Calculated properties

formula; space group; theory; result
Ba2H3Br; P-3m1; r2SCAN meta-GGA; "cell volume V 131.1 Å³; number of formula units Z 1"
Pt4AgTi5; Pmmm; EAM (force field); "cell volume V 164.4 Å³; number of formula units Z 1; volume per atom 16.44 Å³"
InBi; P-6m2; rev-vdW-DF2; "cell volume V (2 atoms) 61.61 Å³; volume per atom 30.81 Å³"
LiCoSiO4; P4122; r2SCAN+U; "cell volume V 240.2 Å³; number of atoms in the cell 28"